Simulation summary

At the r2SCAN meta-GGA level, TlP2N3F2 (P321) shows a magnetic moment of 0.00 μB per formula unit.
At the r2SCAN+U level, Ti3SiO8 (P-421m) shows a magnetic moment of 0.00 μB per formula unit.
At the r2SCAN meta-GGA level, MgPtAu2O4 (P2/m) shows a magnetic moment of 0.00 μB per formula unit.
At the HSE06+D3(BJ) level, Cu2BrCl3 (Pm) (remark: another spin order may be lower) shows a magnetic moment of 2.00 μB per formula unit.
According to r2SCAN0, Gd5Si3 (P63/mcm) has a magnetic moment of 38.0 μB per formula unit.
At the HSEsol level, Be11NiSe12 (Fdd2) shows a magnetic moment of 0.00 μB per formula unit.
According to r2SCAN+U, KNi2CoO6 (C2/m) has a magnetic moment of 0.00 μB per formula unit.
At the r2SCAN meta-GGA level, Au5BO4 (P-1) shows a magnetic moment of 0.00 μB per formula unit.
At the r2SCAN+U level, Y6Cu11O24 (P-1) (remark: the magnetic order is undecided) shows a magnetic moment of 1.00 μB per formula unit.
According to DFT (PBE), LuFe2Si2 (I4/mmm) has a magnetic moment of 0.00 μB per formula unit.
At the r2SCAN meta-GGA level, CaEu2TeO6 (R-3) shows a magnetic moment of 14.0 μB per formula unit.
According to r2SCAN+rVV10, BaTe3 (barium tritelluride) (P-421m) has a magnetic moment of 0.00 μB per formula unit.
According to r2SCAN meta-GGA, VNbAs2Cl2 (P2/m) has a magnetic moment of 0.00 μB per formula unit.
According to r2SCAN meta-GGA, Nb5Sb4 (I4/m) has a magnetic moment of 0.00 μB per formula unit.
At the r2SCAN meta-GGA level, Ba2NiAs2 (Pbam) shows a magnetic moment of 0.00 μB per formula unit.
According to r2SCAN meta-GGA, GaGeIr2O8 (Immm) has a magnetic moment of 0.00 μB per formula unit.
According to r2SCAN+U, Mg4NiO5 (R-3m) has a magnetic moment of 0.00 μB per formula unit.
At the r2SCAN meta-GGA level, HfNiPb (F-43m) shows a magnetic moment of 0.00 μB per formula unit.
At the r2SCAN+D4 level, Ge4Sb2Te7 (R-3m) shows a magnetic moment of 0.00 μB per formula unit.
At the r2SCAN+rVV10 level, FeVF8 (P21) shows a magnetic moment of 0.00 μB per formula unit.
At the r2SCAN+rVV10 level, NaScI4 (Cmcm) shows a magnetic moment of 0.00 μB per formula unit.
At the r2SCAN meta-GGA level, RbLa2Au4 (I4/mmm) shows a magnetic moment of 0.00 μB per formula unit.
At the r2SCAN+U level, corundum-type V2O3 (R-3c) shows a magnetic moment of 0.00 μB per formula unit.
At the r2SCAN+U level, LuCu6O8 (Pm-3) (remark: the magnetic order is undecided) shows a magnetic moment of 0.00 μB per formula unit.